DFT results

SnMgAsP in Cc, temperature: 600, bands: hse06, carriers: electrons, doping: 19 by strained cells' stresses (r²SCAN+rVV10) -> input longitudinal modulus for the AMSET calculation 95 GPa